{"formula": "rutile MgF2", "sg": "P4_2/mnm, tetragonal", "case": "interstitial Mg", "xc": "DD-RSH-CAM", "remark": "further charges may be stable", "ε(2+/0) − Ev [eV]": 11.62, "Ec − ε(2+/0) [eV]": 2.62}
{"formula": "Zr2TiSe3Te3", "sg": "P3m1, trigonal", "xc": "r2SCAN+D3(BJ)", "cell volume per atom [Å^3/atom]": 27.0}